Simulation summary

| Formula | Space group | System | Functional | Formation energy [eV] |
|---|---|---|---|---|
| FeS₆Ti₃ | P3̄1c, No. 163 | neutral iron antisite on the titanium site (site 1 of 2), 40-atom supercell, referenced to the pure elements | MACE-MPA-0 (machine-learned potential) | 2.42 |
| Fe₄PdPt₃ | P4/mmm, No. 123 | neutral platinum antisite on the iron site, 32-atom supercell, referenced to the pure elements | r²SCAN | 0.13 |
| CoFe₃ | P4/mmm, No. 123 | neutral missing iron atom, Fe-rich growth conditions | r²SCAN | 2.02 |
| InPd₂Pr₂ | P4/mbm, No. 127 | neutral missing palladium atom, Pd-rich growth conditions | r²SCAN | 1.48 |
| GeZr₃ | P1, No. 1 | neutral zirconium interstitial, Zr-rich limit, 32-atom supercell | PET-OMAD-S (machine-learned potential) | 3.04 |
| cubic CTi₂ | - | neutral carbon interstitial, Ti-rich limit, 24-atom supercell | r²SCAN | 0.12 |
| Mn2FeAl | F-43m | neutral Al vacancy, 32-atom cell, from the pure elements | r²SCAN | 2.50 |
| La8Bi4SbTe3 | R-3m | neutral Bi vacancy (site 2 of 2), 32-atom cell, from the pure elements | r²SCAN | 3.75 |